We ran r2SCAN on orthorhombic Ho3Ag4Sn4 [#71] and found that its linear strain along a (%) per 1% increase in volume is 0.30, its Δb/b (%) per 1% ΔV/V is 0.36 and its percent change in lattice parameter c per 1% change in volume is 0.34. When tetragonal Hf4TiC5 [#87] is calculated with r2SCAN, the linear strain along a (%) per 1% increase in volume is 0.33 and the percent change in lattice parameter c per 1% change in volume is 0.34. We ran r2SCAN on rhombohedral AgCoS2 [#166] and found that its linear strain along a (%) per 1% increase in volume is 0.41 and its percent change in lattice parameter c per 1% change in volume is 0.19. When tetragonal pentamolybdenum trisilicide [#140] is calculated with r2SCAN, the linear strain along a (%) per 1% increase in volume is 0.31 and the percent change in lattice parameter c per 1% change in volume is 0.38. When apatite-type strontium chlorovanadate is calculated with r2SCAN, the linear strain along a (%) per 1% increase in volume is 0.49 and the percent change in lattice parameter c per 1% change in volume is 0.01. We ran r2SCAN on MgZn4Se5 [P3m1] and found that its linear strain along a (%) per 1% increase in volume is 0.35 and its percent change in lattice parameter c per 1% change in volume is 0.30. We ran r2SCAN on tetragonal hexalithium disilicate [#113] and found that its linear strain along a (%) per 1% increase in volume is 0.26 and its percent change in lattice parameter c per 1% change in volume is 0.48. We ran r2SCAN on monoclinic Ba3Y2Cu2PtO10 [#12] and found that its linear strain along a (%) per 1% increase in volume is 0.21, its Δb/b (%) per 1% ΔV/V is 0.31 and its percent change in lattice parameter c per 1% change in volume is 0.44. We ran r2SCAN on hexagonal Eu2PdSi3 [#191] and found that its linear strain along a (%) per 1% increase in volume is 0.21 and its percent change in lattice parameter c per 1% change in volume is 0.58. We ran r²SCAN+rVV10 on La3ZnO [Imma] and found that its linear strain along a (%) per 1% increase in volume is 0.34, its Δb/b (%) per 1% ΔV/V is 0.39 and its percent change in lattice parameter c per 1% change in volume is 0.27. We ran r2SCAN on orthorhombic Sr2AuN [#63] and found that its linear strain along a (%) per 1% increase in volume is 0.38, its Δb/b (%) per 1% ΔV/V is 0.32 and its percent change in lattice parameter c per 1% change in volume is 0.30. We ran r2SCAN on tetragonal KRh2As2 [#139] and found that its linear strain along a (%) per 1% increase in volume is 0.15 and its percent change in lattice parameter c per 1% change in volume is 0.71. We ran r2SCAN on Ru4Al3B2 [P4/mmm] and found that its linear strain along a (%) per 1% increase in volume is 0.34 and its percent change in lattice parameter c per 1% change in volume is 0.32. We ran r2SCAN on BaCa2(CO3)2F2 [Cmcm] and found that its linear strain along a (%) per 1% increase in volume is 0.25, its Δb/b (%) per 1% ΔV/V is 0.54 and its percent change in lattice parameter c per 1% change in volume is 0.22. When chalcopyrite CuBSe2 is calculated with r2SCAN, the linear strain along a (%) per 1% increase in volume is 0.33 and the percent change in lattice parameter c per 1% change in volume is 0.34. We ran r2SCAN on orthorhombic Ba3Cu2O5 [#71] and found that its linear strain along a (%) per 1% increase in volume is 0.40, its Δb/b (%) per 1% ΔV/V is 0.32 and its percent change in lattice parameter c per 1% change in volume is 0.27.